{"formula": "ZnBi2SnO6", "sg": "R3", "xc": "r2SCAN+D3(BJ)-ATM", "lowest optical phonon at the zone centre (negative if imaginary) [cm⁻¹]": 81.11, "mean electronic relative permittivity": 5.412, "long-wavelength refractive index (mean over directions)": 2.326, "birefringence (extraordinary less ordinary index)": -0.075}
{"formula": "CaSnTi2O6", "sg": "P4mm", "xc": "GGA-PBEsol", "lowest optical phonon at the zone centre (negative if imaginary) [cm⁻¹]": -45.47, "mean electronic relative permittivity": 6.042, "long-wavelength refractive index (mean over directions)": 2.458, "birefringence (extraordinary less ordinary index)": -0.192}
{"formula": "VPtGe", "sg": "P21/m", "xc": "PET-OMat-S (machine-learned potential)", "lowest optical phonon at the zone centre (negative if imaginary) [cm⁻¹]": 89.98}
{"formula": "Ni3Au", "sg": "Pm-3m", "xc": "MACE-MPA-0 (machine-learned potential)", "lowest optical phonon at the zone centre (negative if imaginary) [cm⁻¹]": 121.8}
{"formula": "HfPdCuIn", "sg": "F-43m", "case": "+3% (110) biaxial strain", "xc": "HSE03", "lowest optical phonon at the zone centre (negative if imaginary) [cm⁻¹]": 84.31}
{"formula": "NbPt", "sg": "Pmma", "case": "uniaxial strain ε = -1.6% along [001]", "xc": "SevenNet-0 (machine-learned potential)", "lowest optical phonon at the zone centre (negative if imaginary) [cm⁻¹]": 64.42}
{"formula": "GeSnSeTe", "sg": "R-3m", "xc": "PET-OMat-S (machine-learned potential)", "lowest optical phonon at the zone centre (negative if imaginary) [cm⁻¹]": -78.80}
{"formula": "AuAg", "sg": "P-6m2", "xc": "PET-OMAD-S (machine-learned potential)", "lowest optical phonon at the zone centre (negative if imaginary) [cm⁻¹]": 114.2}